Simulation summary

When Ba₂UCd₂As₄ [C2/m, no. 12] is calculated with r2SCAN+rVV10, the unit cell volume (Z = 2) is 497.7 Å³.
When CsKO₂ [C2/c, no. 15] is calculated with MACE-MPA-0 (machine-learned potential), the unit cell volume is 393.5 Å³, the number of formula units Z is 4 and the volume per atom is 24.59 Å³.